Calculated properties

Calculations on Ga3Ni4Ca2Si (P-4m2) with r2SCAN meta-GGA yield a principal EFG component V_zz at the Ca site of 0.65 ×10²¹ V/m², an EFG asymmetry parameter η at the Ca site of 0.27, a Ca NQCC (absolute value) of 0.642 MHz, a highest Ca NQR frequency of 0.137 MHz, a principal EFG component V_zz at the Si site of -2.24 ×10²¹ V/m² and an EFG asymmetry parameter η at the Si site of 0.00.
With HSE06 hybrid DFT, we obtain for ordered Na0.5Rb0.5Au (P4/mmm) a DOS within ~0.2 eV of E_F of 0.110 states/eV per atom.
With DFT (PBEsol), we obtain for IrLaPoO6 (P312) (remark: without LO-TO splitting) a highest-frequency Γ mode without LO–TO splitting of 652 1/cm.
Calculations on InHg2CuS4 (Cm) with HSE06 hybrid DFT (remark: doubtful: it includes the strain energy of another functional's geometry) yield a formation energy per atom of -0.39 eV per atom.
Calculations on Al4Cu4Ba3 (I-43m) with r2SCAN meta-GGA yield an unscreened plasma energy of the conduction electrons of 2.53 eV, an energy of the lowest plasmon mode of 10.34 eV, a LSPR quality factor −ε′/ε″ (λ = 633 nm) of 0.28, a solar absorptance of an opaque sample of 41 %, a luminous transmittance T_lum for a 10 nm thin film of 31 % and an average interband ε₂ between 800 and 2500 nm of 39.
With r2SCAN meta-GGA, we obtain for Mg2Sc (P6/mmm) a perceptual lightness L* of 84, a CIELAB a* of -6, a b* (CIELAB color) of 16 and a C* of 17.
With r2SCAN+rVV10, we obtain for AgYSrTe2S (Cmcm) (at 600 K) a 50% thermal conductivity accumulation frequency of 35 1/cm and a 90% thermal conductivity accumulation frequency of 102 1/cm.
With r2SCAN meta-GGA, we obtain for the (001) facet of Ga4Zn3Ca2Ge (P-4m2) (a half layer of Ca termination above Ga) a WF of 3.27 eV.
Calculations on the (10-1) surface of C8H18Cu3N12O6S2 (P-1) (ending in N over CuHO, from the bulk band edges) with r2SCAN+rVV10 yield a surface electron affinity χ of 4.95 eV.
Calculations on a Vac_{La}× center (site 1 of 2) in PtLaAs (P6_3/mmc) (36-atom cell, from the pure elements) with HSE06 hybrid DFT (remark: doubtful: it includes the strain energy of another functional's geometry) yield an energy of formation of 5.28 eV.
With r2SCAN with HSE06 band edges, we obtain for La on Ca's site in Ca2BiGaO6 (P21/c) (in equilibrium with the phases into which the crystal would decompose) (remark: further charges may be stable) a formation energy E_f of the defect with charge +1 for a Fermi level at the top of the valence band of -1.80 eV and a formation energy E_f of the defect with charge 0 for a Fermi level at the top of the valence band of 0.92 eV.
Calculations on Al2Fe3V (Cmmm) with r2SCAN meta-GGA yield a density of 6.30 g/cm^3.
Calculations on FeIn2TiO6 (P1) with r2SCAN+U (remark: Some of its fitted couplings may be false, so none of these values can be relied on) yield an antiferromagnetic ordering temperature of 2.5 K, a mean-field transition temperature T_MF of 3.4 K, a Curie-Weiss temperature θ_CW of -1.0 K, a spin-wave bandwidth of 0.61 meV, a max. magnon speed of 0.25 km/s and a slowest spin-wave velocity v_sw of 0.06 km/s.
Calculations on Fe17Gd2N3 (R-3m) with r2SCAN meta-GGA yield a maximum ρλ over the transport axes of 32.4 ×10⁻¹⁶ Ω m² and a spin polarization of the current of 32 %.
With r2SCAN+rVV10 with HSE06 band edges, we obtain for a Vac_{As} center in orpiment (As2S3) (site 4e at 0.38 0.18 0.01, in the growth that favours it most) a defect formation enthalpy with the Fermi energy at midgap of 1.09 eV.
With PET-OMAD-S (machine-learned potential), we obtain for Au3YAs2 (C2/m) a formation energy per atom of -0.39 eV per atom.
With r2SCAN meta-GGA, we obtain for Al6Fe5Mn (Cmmm) a Mn 3d orbital occupancy per atom of 5.9, a mean energy of the filled manganese 3d states measured from the Fermi level of -2.39 eV, a Fe 3d orbital occupancy per atom of 6.8, a mean energy of the filled iron 3d states measured from the Fermi level of -2.71 eV, an Al 3p orbital occupancy per atom of 2.5 and a mean energy of the filled aluminum 3p states measured from the Fermi level of -4.08 eV.
With HSE06 hybrid DFT, we obtain for the (Vac_{O}–Vac_{O}) defect complex in cuprite Cu2O an E_b (E_F at the VBM, energy cost of separating the pair) of 0.00 eV, an E_b (E_F at midgap, energy cost of separating the pair) of 0.00 eV, an E_b (E_F at the CBM, energy cost of separating the pair) of 0.14 eV and an E_b (neutral pair from neutral constituents, energy cost of separating the pair) of 0.00 eV.
Calculations on MnNbP (Pnma) with r2SCAN meta-GGA yield a Bader partial charge averaged over Nb sites of 1.12 e, a Bader partial charge averaged over Mn sites of 0.37 e and a Bader partial charge averaged over P sites of -1.50 e.
Calculations on Ir2S3O12 (R-3) with HSE06 hybrid DFT yield a calculated smallest direct gap of 3.98 eV, a calculated E_g^SOC of 3.84 eV and a calculated direct gap E_g,dir with spin-orbit coupling included of 3.92 eV.
With r2SCAN+rVV10, we obtain for CdAuRb2O (P2_1/m) a calculated VBM–CBM gap of 0.00 eV.
With r2SCAN meta-GGA, we obtain for Ba3Sc2F12 (P4/mbm) (at 300 K) a lattice thermal conductivity along the a axis within a single 100 nm grain of 1.5 W/(m·K), an intragranular κ_lat along the b axis (grain size 100 nm) of 1.5 W/(m·K) and a c-axis lattice thermal conductivity of a single 100 nm grain of 1.8 W/(m·K).
Calculations on Sn2RuSr (P2_1/m) with r2SCAN meta-GGA yield a DOS at the Fermi level (SOC included) of 0.50 per eV per atom.
With HSE06 hybrid DFT, we obtain for VNaFr2F6 (C2/m) a highest V on-site moment magnitude within atom-centered spheres of 1.56 Bohr magnetons.
With r2SCAN+rVV10, we obtain for RuRh2Te6 (Cm) a density of 8.35 g/cm^3, an energy above the lowest-energy combination of other phases of 56 meV atom⁻¹, a cohesive energy of 4.11 eV per atom and a Fermi-level density of states of 0.30 per eV per atom.
With r2SCAN meta-GGA, we obtain for ZnCuIrMg3Y3 (P-6) a Re(ε) at 633 nm of -8.3 and an ε_2 at 633 nm of 18.
Calculations on amorphous SiAlMgOx (Si:Al:Mg = 56:36:8) with r2SCAN+rVV10 (remark: a learned potential made the glass) yield a density of 2.580 g/cm^3, a Young's modulus of 90.019 GPa, a cation coordination number (mean) of 4.189, a mean bond distance of 1.727 Å and a per-atom formation energy of -3.024 eV per atom.
With r2SCAN meta-GGA, we obtain for AgMg11Ca (C2/m) a density of states at the Fermi level of 0.48 per eV per atom.
With r2SCAN meta-GGA, we obtain for Al2Zn4Ba3 (C2/m) a principal EFG component V_zz at the Al site of 1.06 ×10²¹ V/m², an EFG asymmetry parameter η at the Al site of 0.71, an Al NQCC (absolute value) of 3.76 MHz and a highest Al NQR frequency of 1.04 MHz.
With r2SCAN with spin–orbit coupling, we obtain for p-type transport in P2Te2O9 (Cc) a 600 K Seebeck coefficient when doped to 1e+18 carriers per cubic centimeter of 744 μV/K, a 600 K Seebeck coefficient when doped to 1e+19 carriers per cubic centimeter of 546 μV/K, a 600 K Seebeck coefficient when doped to 1e+20 carriers per cubic centimeter of 349 μV/K and a 600 K Seebeck coefficient when doped to 1e+21 carriers per cubic centimeter of 159 μV/K.
With r2SCAN with HSE06 band edges, we obtain for a N_{O} center in BeNa2SiO4 (P2_1/c) (site 4e at 0.44 0.17 0.93, in the growth that favours it most) (remark: further charges may be stable) a formation energy E_f of the defect with charge 0 for a Fermi level at the top of the valence band of 2.14 eV and a formation energy E_f of the defect with charge -1 for a Fermi level at the top of the valence band of 5.24 eV.
With r2SCAN meta-GGA, we obtain for NbW2Mo (Fm-3m) a Drude plasma energy ħΩ_p of 7.16 eV, an RMS Fermi velocity of 8.50 ×10⁵ m/s and a resistivity–mean free path product (ρλ) of 9.15 ×10⁻¹⁶ Ω m².